Computed values

a-Ge$_{3}$Te$_{4}$Se$_{3}$ by r2SCAN+rVV10 (remark: a learned potential made the glass) -> harmonic specific heat at 100 K 0.191 J/(g K), harmonic specific heat at 150 K 0.221 J/(g K), harmonic specific heat at 200 K 0.236 J/(g K), harmonic specific heat at 250 K 0.243 J/(g K), harmonic specific heat at room temperature 0.248 J/(g K), harmonic specific heat at 400 K 0.252 J/(g K)
amorphous germanium-antimony-tellurium (31 at.% Ge, 34 at.% Sb and 35 at.% Te) by r2SCAN+rVV10 (remark: a learned potential made the glass) -> harmonic specific heat at 100 K 0.180 J/(g K), harmonic specific heat at 150 K 0.204 J/(g K), harmonic specific heat at 200 K 0.214 J/(g K), harmonic specific heat at 250 K 0.220 J/(g K), harmonic specific heat at room temperature 0.223 J/(g K), harmonic specific heat at 400 K 0.226 J/(g K)